Computed values

| Compound | Symmetry | Functional | Result |
|---|---|---|---|
| BSc₃Sn | Pm-3m | PBEsol | conventional cell volume 97.62 Å³; number of formula units Z 1 |
| C₂LiNbSc₂ | R-3m | r²SCAN | conventional cell volume (hexagonal axes) 574.9 Å³; number of formula units Z 6 |
| Cd₂S₂SeZn | P3m1 | PET-OMat-S (machine-learned potential) | conventional cell volume 151.8 Å³; number of atoms in the cell 6 |
| FePt₉Y₂ | P4/mmm | r²SCAN | conventional cell volume (Z = 1) 196.6 Å³ |
| AgCuF₄ | P-1 | r²SCAN | conventional cell volume 79.50 Å³; number of atoms in the cell 6 |
| Ni2NbSn | Fm-3m | PBEsol | conventional cell volume 229.1 Å³; number of atoms in the cell 16 |
| Al₃AsBiGaP₂ | Cm | PBEsol | conventional cell volume (16 atoms) 375.3 Å³ |
| AuBr₃IKRb | Pm | SOGGA11 | conventional cell volume 358.2 Å³; number of atoms in the cell 7; volume per atom 51.17 Å³ |
| AuCuPd₄ | C2/m | r²SCAN | conventional cell volume (12 atoms) 178.8 Å³ |
| iodine chloride | P2₁/c | r2SCAN+rVV10 | conventional cell volume (Z = 8) 533.4 Å³; volume per atom 33.34 Å³ |
| Ti4ON | Fdd2 | r²SCAN | conventional cell volume (Z = 8) 584.2 Å³; volume per atom 12.17 Å³ |
| Ca2HfOS3 | Immm | MS1 | conventional cell volume 296.0 Å³; number of atoms in the cell 14 |